First-principles data

Within r2SCAN, TiNiRhGe [I-4m2] is found to have a bulk resistivity times mean free path along the axis where the product is largest of 83.6 ×10⁻¹⁶ Ω m² and a spin polarization of the current of -36 %.
Within HSE06, Y2Ti4O11 [C2/c] is found to have a calculated energy band gap of 4.88 eV.
Cs2SnBrCl3I2 [Fmm2] was studied in r2SCAN (remark: without LO-TO splitting), where its maximum zone-center phonon frequency (no LO-TO splitting) equals 278 cm-1.
Within r2SCAN, CaMnCuAs2 [I-4m2] is found to have a modulus of the manganese nuclear quadrupole coupling e²Qq/h of 13.2 MHz, a highest Mn NQR frequency of 3.97 MHz, a Cu-site Vzz of 1.55 ×10²¹ V/m², a quadrupole asymmetry parameter for copper of 0.00, a modulus of the copper nuclear quadrupole coupling e²Qq/h of 8.24 MHz and a highest Cu NQR frequency of 4.12 MHz.